1. ScHf2N3 (P-3m1, #164): r2SCAN density 10.68 g/cm3, energy relative to competing phases 11 meV/atom, cohesive energy of the solid 7.22 eV per atom, density of states at the Fermi level 0.24 per eV per atom
2. AlTi2N3 (P-3m1, #164), spin-paired calculation: r2SCAN density 5.01 g/cm3, cohesive energy of the solid 6.32 eV per atom, density of states at the Fermi level 0.269 per eV per atom